Calculated properties

compound & symmetry & theory & result \\
\hline
Sr2Cu7 & R-3m & r2SCAN meta-GGA & cell volume V (hexagonal axes, Z = 6) 904.5 Å³; volume per atom 16.75 Å³ \\
Hg2BiI & R3m & PET-MAD-S 1.6 (machine-learned potential) & cell volume (hexagonal axes, Z = 3) 481.5 Å³ \\
NbInF3 & Pm-3m & HSE06 hybrid DFT & unit cell volume (5 atoms) 79.43 Å³ \\
Pt2CuGa & Fm-3m & PET-MAD-S 1.6 (machine-learned potential) & cell volume (16 atoms) 221.9 Å³ \\
CdPt2Ga & Fmmm & OFR2 & unit cell volume (Z = 4) 251.4 Å³ \\
SnSiO3 & Pm-3m & revPBE & unit-cell volume (Z = 1) 52.23 Å³ \\
TiTa3Nb2C3 & Cm & r2SCAN meta-GGA & unit cell volume (Z = 2) 248.1 Å³ \\
CoPd7 & I4/mmm & r2SCAN meta-GGA & cell volume (16 atoms) 233.6 Å³ \\
ScRhNiZn & F-43m & DFT (PBEsol) & unit cell volume 222.0 Å³; number of formula units Z 4 \\
TaSeS & P3m1 & r²SCAN+rVV10 & unit cell volume (Z = 1) 62.22 Å³ \\
Cs2Ca(TeO3)2 & R-3m & r²SCAN+rVV10 & volume of the conventional unit cell (hexagonal axes) 672.5 Å³; number of formula units Z 3 \\
Ba2PtIrSb2 & P-6m2 & OFR2 & volume of the conventional unit cell 172.1 Å³; number of atoms in the cell 6 \\